Calculated properties

Formula & Symmetry & Theory & Result \\
\hline
W3MoTe8 & P-6m2, no. 187 & rVV10 & volume of the unit cell 319.3 Å³; number of formula units Z 1; volume per atom 26.61 Å³ \\
LaGa2 & P6/mmm, no. 191 & PBEsol & volume of the unit cell (3 atoms) 69.80 Å³ \\
Nb6InSi & Pm-3 & r²SCAN & volume of the unit cell 141.1 Å³; number of atoms in the cell 8; volume per atom 17.64 Å³ \\
BiAuCl4 & P4122 & r²SCAN & volume of the unit cell 847.0 Å³; number of atoms in the cell 24; volume per atom 35.29 Å³ \\
monoclinic lithium zirconate & - & r²SCAN+D4 & volume of the unit cell 240.7 Å³; number of atoms in the cell 24; volume per atom 10.03 Å³ \\
Zn2SSe & P-4m2 & PBE & volume of the unit cell (4 atoms) 87.37 Å³; volume per atom 21.84 Å³ \\
Ga5AlN5As & P3m1, no. 156 & LDA & volume of the unit cell 151.4 Å³; number of formula units Z 1 \\
MgScNO & P4/mmm, no. 123 & LDA & volume of the unit cell 40.93 Å³; number of formula units Z 1; volume per atom 10.23 Å³ \\